Calculated properties

At the r2SCAN level, Cr$_{4}$Ni$_{15}$Zn [#123] shows an E_above_hull of 16 meV atom⁻¹, a cohesion energy of 4.27 eV/atom, an electronic DOS g(E$_{F}$) of 1.00 per eV per atom, a bare electronic specific heat coefficient γ of 47.0 mJ/(mol K²) and a density ρ of 8.73 g/cc.
At the r2SCAN level, Sc$_{3}$RhZn$_{8}$ [#160] shows an E_above_hull of 46 meV atom⁻¹, a cohesion energy of 2.87 eV/atom, an electronic DOS g(E$_{F}$) of 0.41 per eV per atom, a bare electronic specific heat coefficient γ of 11.5 mJ/(mol K²) and a density ρ of 6.77 g/cc.
According to r2SCAN, Zr$_{4}$AsP$_{3}$ [#166] has an E_above_hull of 65 meV atom⁻¹, a cohesion energy of 5.94 eV/atom, an electronic DOS g(E$_{F}$) of 0.43 per eV per atom, a bare electronic specific heat coefficient γ of 8.16 mJ/(mol K²) and a density ρ of 5.83 g/cc.
At the r2SCAN level, Ca$_{2}$La$_{3}$Ge$_{3}$ [#193] shows an E_above_hull of 0.0 meV atom⁻¹, an electronic DOS g(E$_{F}$) of 0.11 per eV per atom, a bare electronic specific heat coefficient γ of 2.16 mJ/(mol K²) and a density ρ of 5.05 g/cc.
According to r2SCAN, Y$_{6}$As$_{3}$P$_{2}$S [#12] has an E_above_hull of 8 meV atom⁻¹, a cohesion energy of 5.53 eV/atom, an electronic DOS g(E$_{F}$) of 0.16 per eV per atom, a bare electronic specific heat coefficient γ of 4.6 mJ/(mol K²) and a density ρ of 5.02 g/cc.
At the r2SCAN level, WNi5Rh6 [C2/m] shows an E_above_hull of 79 meV atom⁻¹, a cohesion energy of 5.35 eV/atom, an electronic DOS g(E$_{F}$) of 1.08 per eV per atom, a bare electronic specific heat coefficient γ of 30.5 mJ/(mol K²), a density ρ of 11.88 g/cc and a SOC-corrected formation energy of -0.023 eV/atom.
According to r2SCAN, Ba3Pd2In [P21/c] has an E_above_hull of 42 meV atom⁻¹, a cohesion energy of 3.33 eV/atom, an electronic DOS g(E$_{F}$) of 0.73 per eV per atom, a bare electronic specific heat coefficient γ of 10.26 mJ/(mol K²) and a density ρ of 5.77 g/cc.
According to r2SCAN, Hf$_{4}$IrPd$_{3}$ [#6] has an E_above_hull of 1 meV atom⁻¹, a cohesion energy of 6.40 eV/atom, an electronic DOS g(E$_{F}$) of 0.69 per eV per atom, a bare electronic specific heat coefficient γ of 12.96 mJ/(mol K²), a density ρ of 13.84 g/cc and a SOC-corrected formation energy of -0.791 eV/atom.
According to r2SCAN, Fe$_{2}$Ni$_{8}$As [#12] has an E_above_hull of 82 meV atom⁻¹, a cohesion energy of 4.57 eV/atom, an electronic DOS g(E$_{F}$) of 0.74 per eV per atom, a bare electronic specific heat coefficient γ of 19.2 mJ/(mol K²) and a density ρ of 8.94 g/cc.
According to r2SCAN, Ba$_{3}$InGaSn$_{2}$ [#44] has an E_above_hull of 15 meV atom⁻¹, a cohesion energy of 3.29 eV/atom, an electronic DOS g(E$_{F}$) of 0.35 per eV per atom, a bare electronic specific heat coefficient γ of 5.81 mJ/(mol K²), a density ρ of 5.38 g/cc and a SOC-corrected formation energy of -0.740 eV/atom.
According to r2SCAN, La2RhCu3Sn4 [P-4m2] has an E_above_hull of 37 meV atom⁻¹, a cohesion energy of 4.35 eV/atom, an electronic DOS g(E$_{F}$) of 0.46 per eV per atom, a bare electronic specific heat coefficient γ of 10.8 mJ/(mol K²), a density ρ of 8.03 g/cc and a SOC-corrected formation energy of -0.551 eV/atom.
According to r2SCAN, Zr6CoSb2 [P-62m] has an E_above_hull of 0.0 meV atom⁻¹, a cohesion energy of 5.49 eV/atom, an electronic DOS g(E$_{F}$) of 0.66 per eV per atom, a bare electronic specific heat coefficient γ of 13.95 mJ/(mol K²), a density ρ of 7.38 g/cc and a SOC-corrected formation energy of -0.610 eV/atom.
At the r2SCAN level, Mg$_{2}$Ni$_{2}$RuZn$_{5}$ [#127] shows an E_above_hull of 52 meV atom⁻¹, a cohesion energy of 2.83 eV/atom, an electronic DOS g(E$_{F}$) of 0.29 per eV per atom, a bare electronic specific heat coefficient γ of 6.7 mJ/(mol K²) and a density ρ of 7.00 g/cc.
According to r2SCAN, Zr$_{3}$PdCu$_{2}$ [#123] has an E_above_hull of 67 meV atom⁻¹, a cohesion energy of 5.10 eV/atom, an electronic DOS g(E$_{F}$) of 0.74 per eV per atom, a bare electronic specific heat coefficient γ of 10.50 mJ/(mol K²) and a density ρ of 7.91 g/cc.
According to r2SCAN, Ca$_{3}$PdPt$_{8}$ [#166] has an E_above_hull of 38 meV atom⁻¹, a cohesion energy of 5.43 eV/atom, an electronic DOS g(E$_{F}$) of 0.61 per eV per atom, a bare electronic specific heat coefficient γ of 17.3 mJ/(mol K²), a density ρ of 13.47 g/cc and a SOC-corrected formation energy of -0.762 eV/atom.
At the r2SCAN level, IrPd$_{2}$Al$_{8}$ [#12] shows an E_above_hull of 69 meV atom⁻¹, a cohesion energy of 4.58 eV/atom, an electronic DOS g(E$_{F}$) of 0.23 per eV per atom, a bare electronic specific heat coefficient γ of 5.9 mJ/(mol K²), a density ρ of 5.93 g/cc and a SOC-corrected formation energy of -0.567 eV/atom.
According to r2SCAN, trigonal ScPaMoO6 [No. 163] has an E_above_hull of 213 meV atom⁻¹, a cohesion energy of 6.77 eV/atom, an electronic DOS g(E$_{F}$) of 0.03 per eV per atom, a bare electronic specific heat coefficient γ of 0.72 mJ/(mol K²), a density ρ of 6.75 g/cc and a SOC-corrected formation energy of -3.101 eV/atom.
According to r2SCAN, TiNbCP [P63mc] has an E_above_hull of 0.0 meV atom⁻¹, a cohesion energy of 6.58 eV/atom, an electronic DOS g(E$_{F}$) of 0.20 per eV per atom, a bare electronic specific heat coefficient γ of 1.88 mJ/(mol K²) and a density ρ of 5.83 g/cc.
At the r2SCAN level, La2ScPd2 [P4/mbm] shows an E_above_hull of 56 meV atom⁻¹, a cohesion energy of 4.68 eV/atom, an electronic DOS g(E$_{F}$) of 1.12 per eV per atom, a bare electronic specific heat coefficient γ of 13.15 mJ/(mol K²) and a density ρ of 7.06 g/cc.
At the r2SCAN level, Cr$_{5}$Pt$_{3}$ [#65] shows an E_above_hull of 23 meV atom⁻¹, a cohesion energy of 4.64 eV/atom, an electronic DOS g(E$_{F}$) of 0.51 per eV per atom, a bare electronic specific heat coefficient γ of 9.68 mJ/(mol K²), a density ρ of 12.24 g/cc and a SOC-corrected formation energy of -0.328 eV/atom.
According to r2SCAN+rVV10, Sr$_{8}$PtGa$_{2}$ [#12] has an E_above_hull of 66 meV atom⁻¹, a cohesion energy of 2.85 eV/atom, an electronic DOS g(E$_{F}$) of 0.53 per eV per atom, a bare electronic specific heat coefficient γ of 13.8 mJ/(mol K²), a density ρ of 3.73 g/cc and a SOC-corrected formation energy of -0.312 eV/atom.
According to r2SCAN, Sr$_{2}$MnNbO$_{6}$ [#87] has an E_above_hull of 7 meV atom⁻¹, a cohesion energy of 5.99 eV/atom, an electronic DOS g(E$_{F}$) of 0.03 per eV per atom, a bare electronic specific heat coefficient γ of 0.8 mJ/(mol K²) and a density ρ of 5.58 g/cc.
According to r2SCAN+rVV10, monoclinic Y4AuTe2Se [No. 10] has an E_above_hull of 23 meV atom⁻¹, a cohesion energy of 5.15 eV/atom, an electronic DOS g(E$_{F}$) of 0.56 per eV per atom, a bare electronic specific heat coefficient γ of 10.64 mJ/(mol K²), a density ρ of 6.80 g/cc and a SOC-corrected formation energy of -1.552 eV/atom.
According to r2SCAN+rVV10, In$_{12}$Bi$_{3}$Sb [#123] has an E_above_hull of 82 meV atom⁻¹, a cohesion energy of 2.60 eV/atom, an electronic DOS g(E$_{F}$) of 0.48 per eV per atom, a bare electronic specific heat coefficient γ of 17.9 mJ/(mol K²), a density ρ of 8.04 g/cc and a SOC-corrected formation energy of 0.039 eV/atom.